Simulation summary

According to DFT-r2SCAN, La2Co3PtAs4 (lanthanum cobalt platinum arsenide) (P-4m2, no. 115) has a plasma frequency of 2.75 eV, a rms Fermi velocity of 3.82 ×10⁵ m/s, a resistivity times mean free path of 27.8 ×10⁻¹⁶ Ω m², a lowest plasma frequency of 2.30 eV, a highest plasma frequency of 2.95 eV and a resistivity times mean free path along best axis of 24.2 ×10⁻¹⁶ Ω m².

At the DFT-r2SCAN level, Fr2Be3S4 (francium beryllium sulfide) (Ibam, no. 72) shows a mean electron mass of 0.48 m_e.

According to DFT-r2SCAN, the (0 1 0) surface of MgTa2O4 (magnesium tantalum oxide) (Pnnm, no. 58) (remark: may be polar) has a surface energy of 1.9 J/m2.

At the r2SCAN+rVV10 shifted to the HSE06 gap level, platinum disulfide (R-3m, no. 166) shows a refractive index at long wavelengths of 3.34, an electronic permittivity of 11.2, a refractive index at 589 nm of 4.21, a birefringence at long wavelengths of 0.600, a birefringence at 589 nm of 0.492 and an onset of direct absorption at 1 per μm of 2.02 eV.

At the PBEsol+DMFT level, W2MoCrN4 (tungsten molybdenum chromium nitride) (P-62m, no. 189) shows a theoretical band gap of 0.0 eV.

At the DFT-r2SCAN level, ordered Ba0.5Ca0.5Al2 (P-3m1, no. 164) shows a mean Bader charge (Ba) of 0.95 e, a mean Bader charge (Ca) of 1.30 e and a mean Bader charge (Al) of -0.56 e.

At the optB88-vdW level, CoPt2NiSi2 (cobalt platinum nickel silicide) (R3m, no. 160) ((0001)-plane biaxial strain: +1.5%) shows a volume of 14 Å³/atom.

According to DFT-r2SCAN, the Cr-Ni-Rh compound Cr2Ni5Rh5 (C2/m, no. 12) has a resistivity times mean free path along worst axis of 11.2 ×10⁻¹⁶ Ω m² and a spin polarisation of current of 0.0 %.

According to r2SCAN+U, BaDyFe2O5 (Pmma) (remark: without LO-TO splitting) has a top optical phonon of 636 cm-1.

According to DFT-r2SCAN, Hf2Pt2AlSb (I-42d) has a static permittivity of 19.

In the lab, TiO2 (phase not stated) shows a formation enthalpy of -944.7 kJ/mol (298 K). At the r2SCANh level, bronze-phase titanium dioxide shows an energy of formation of -3.4 eV/atom.

At the r2SCAN+rVV10 level, Rb3Ce3ZrSe8 (R-3m) shows a net moment of 0.2 μB/atom.

According to r2SCAN + SOC, holes in TiMo2Se4S2 (P3m1) (remark: The undoped crystal's own electrons and holes change the coefficient by 10 μV/K or more up to 10²⁰ per cm³ at 300 K, up to 10²⁰ at 600 K and up to 10²¹ at 900 K, and the second set's often at heavier doping and lower temperature too. Those values, of which some even have their sign reversed, hang on the overlap, and on giving electrons and holes the same relaxation time. r2SCAN can close a real gap. HSE06 gives these bands a gap of 0.05 eV) has a Seebeck coefficient at 600 K (doping 1e+19 per cm³) of 5 μV/K, a Seebeck coefficient at 600 K (doping 1e+20 per cm³) of 18 μV/K and a Seebeck coefficient at 600 K (doping 1e+21 per cm³) of 84 μV/K.

At the DFT-r2SCAN level, ordered Ti5Ge1.5Si1.5 (P-62m, no. 189) (remark: metallic, and in good metals electrons carry most of the heat) shows a bulk over shear modulus of 1.50, a longitudinal sound speed of 7.24 km/s, a transverse sound speed of 4.31 km/s, a mean sound speed of 4.77 km/s, a Debye temperature of 567 K and a minimum lattice thermal conductivity of 1.4 W/(m K).

According to r2SCAN + SOC, SrMgBe2H8 (strontium magnesium beryllium hydride) (P-3, no. 147) has a valence spin splitting of 0.00 meV, a valence spin splitting coefficient α of 0.00 eV Å, a conduction spin splitting of 0.00 meV and a conduction spin splitting coefficient α of 0.00 eV Å.

At the DFT-HSE06 level, Cs8HBr4Cl3 (R-3m, no. 166) shows a theoretical band gap with spin-orbit coupling of 4.10 eV.

At the DFT-r2SCAN level, BaZr3O4F6 (Fm-3m, no. 225) shows an energy of formation of -4.0 eV/atom.

At the DFT-r2SCAN level, Nb2S3 (niobium sulfide) (P2_1/m, no. 11) shows a bulk modulus of 85 GPa.

At the PBEsol+DMFT level, NiBiTe (P3m1) shows a largest lasting moment of a d shell in the paramagnet of 0.043 μB, a largest instantaneous moment of a d shell of 0.970 μB and a mass enhancement of the quasiparticles of 1.109.

According to r2SCAN+U, perovskite dysprosium cobaltite (evaluated at temperature T = 300 K) has a frequency below which heat is carried in 100 nm grains (50%) of 87 cm-1 and a frequency below which heat is carried in 100 nm grains (90%) of 301 cm-1.

At the DFT-r2SCAN level, Ca2CuP2 (calcium copper phosphide) (C2/m, no. 12) shows an interband ε2 (0.5 eV) of 0.43, an interband ε2 (0.75 eV) of 0.44, an interband ε2 (1 eV) of 1.6, an interband ε2 (1.25 eV) of 3.4, an interband ε2 (1.5 eV) of 6.5 and an interband ε2 (2 eV) of 6.6.

At the r2SCAN+D3(BJ) level, C3Se8 (P-1, no. 2) (under 1 GPa pressure) shows a mean electron mass of 1.42 m_e.

At the DFT-r2SCAN level, ordered In0.5Ga0.5N (Pmc2_1, no. 26) shows an elastic constant (C44) of 72.0 GPa, an elastic constant (C55) of 67.9 GPa and an elastic constant (C66) of 71.2 GPa.

At the DFT-r2SCAN level, RbZn2(BO3)Br2 (R32, no. 155) shows a distance to the next valence band of 0.22 eV.